Simulation summary

We ran r²SCAN on K3Na2PuO6 [C2/m] and found that its electron band mass is 12.00 m0.

When Rb2RhS2 [Immm] is calculated with r2SCAN+rVV10, the electron band mass is 1.60 m0.

We ran r2SCAN+rVV10 on C30H40N2O2S4 [P-1] and found that its electron band mass is 2.10 m0.

When Br6 Cl4 Mo1 Nb1 [P1, #1] is calculated with r2SCAN+U+rVV10, the electron band mass is 3.60 m0.

When Co1 Na1 O8 S2 [C2/m, #12] is calculated with r2SCAN+U, the electron band mass is 5.10 m0.

When Al2 Cu2 S1 Se3 [P1, #1] is calculated with r²SCAN, the electron band mass is 0.18 m0.

We ran r²SCAN on Ra2LuAmO6 [Fm-3m] and found that its electron band mass is 10.00 m0.

We ran AM05 on O2 Sr1 Zn1 [R-3m, #166] (biaxial ε_∥ = +2%, (10-10) plane) and found that its electron band mass is 0.50 m0.

We ran r²SCAN on PdGeTeO6 [P-31c] and found that its electron band mass is 2.90 m0.

We ran r2SCAN+SOC on Au1 I7 Pb2 [P-1, #2] (remark: doubtful) and found that its electron band mass is 0.79 m0.

When Ag2 Nd1 S3 Tl1 [Pnma, #62] is calculated with r²SCAN, the electron band mass is 0.61 m0.

We ran r2SCAN+D3(BJ) on C₁₆H₂₂Se₈ [P-1, #2] and found that its electron band mass is 1.17 m0.